{"compound": "Ag1 Bi1 Ni6", "space_group": "P4/mmm", "method": "r²SCAN+rVV10", "formation energy [eV/atom]": 0.24}
{"compound": "Ca1 K2 Sb2 Yb1", "space_group": "P-4m2", "method": "r²SCAN+rVV10", "formation energy [eV/atom]": -0.94}
{"compound": "Ag1 F18 Nb3", "space_group": "P-1", "system": "spin-restricted", "method": "r²SCAN+rVV10", "formation energy [eV/atom]": -2.94}
{"compound": "B1 Cu24 Hf18 Si12", "space_group": "Amm2", "system": "spin-restricted", "method": "r²SCAN", "formation energy [eV/atom]": -0.50}
{"compound": "F6 Li1 Re1", "space_group": "R-3", "method": "r²SCAN", "formation energy [eV/atom]": -2.60}
{"compound": "CuFe5N4", "space_group": "P1", "method": "r²SCAN", "formation energy [eV/atom]": 0.06}
{"compound": "Ca2 F2 Te1", "space_group": "P-3m1", "method": "r²SCAN", "formation energy [eV/atom]": -3.18}
{"compound": "C13H13BrF3NO5", "space_group": "P-1", "method": "r²SCAN+rVV10", "formation energy [eV/atom]": -0.53}
{"compound": "Rb4Ac3PuS8", "space_group": "R-3m", "method": "r²SCAN+rVV10", "formation energy [eV/atom]": -2.12}
{"compound": "In2B2PSb3", "space_group": "P3m1", "method": "r²SCAN", "formation energy [eV/atom]": 0.22}
{"compound": "Ge4 Ni4 Sc3", "space_group": "Immm", "method": "r²SCAN", "formation energy [eV/atom]": -0.76}
{"compound": "Co4 Ni4 Pd1", "space_group": "I4/mmm", "method": "r²SCAN", "formation energy [eV/atom]": 0.02}
{"compound": "Al1 Ba2 Co1", "space_group": "R3m", "method": "r²SCAN", "formation energy [eV/atom]": 0.10}
{"compound": "ordered Sn0.75Si0.25Se", "space_group": "Pmc2_1", "method": "r²SCAN+rVV10", "formation energy [eV/atom]": -0.35}
{"compound": "H1 P1 Pd2 Pu1", "space_group": "Cmcm", "method": "r²SCAN", "formation energy [eV/atom]": -0.75}
{"compound": "Pb5 Se3 Te3 Zn1", "space_group": "P3m1", "method": "HSE", "formation energy [eV/atom]": -0.49}
{"compound": "Mn1 Ni9 Sb2", "space_group": "P4/mmm", "method": "r²SCAN", "formation energy [eV/atom]": -0.13}
{"compound": "F6 K2 Mn1 Sn1", "space_group": "R-3", "method": "r²SCAN+U", "formation energy [eV/atom]": -2.79}
{"compound": "SrCaAu2Ga2", "space_group": "P-3m1", "method": "BEEF-vdW", "formation energy [eV/atom]": -0.66}
{"compound": "In3Se4", "space_group": "I-42m", "method": "r²SCAN+rVV10", "formation energy [eV/atom]": -0.57}
{"compound": "K2CaBr4", "space_group": "Pbam", "method": "r²SCAN+rVV10", "formation energy [eV/atom]": -2.14}
{"compound": "La3RhCu2In3", "space_group": "P-62m", "method": "r²SCAN", "formation energy [eV/atom]": -0.55}
{"compound": "Pd4Ag2Au3", "space_group": "Immm", "method": "PET-MAD-S 1.6 (machine-learned potential)", "formation energy [eV/atom]": -0.08}
{"compound": "MnIr5Zn2B2", "space_group": "P4/mbm", "method": "r²SCAN", "formation energy [eV/atom]": -0.27}